compound  space group  method  remark  energy given off in reacting with ice [eV per molecule]
monoclinic N₂NaU  C2/c, #15  a search for the first reaction (r2SCAN), in part estimated by learned potentials  the crystal is unstable  1.67
hexagonal zirconium monoxide  -  r2SCAN  -  3.78
monoclinic AsPU₂  C2/c, #15  r2SCAN  the crystal is unstable  2.19
orthorhombic PRuU  Pnma, #62  r2SCAN  the crystal is unstable  3.59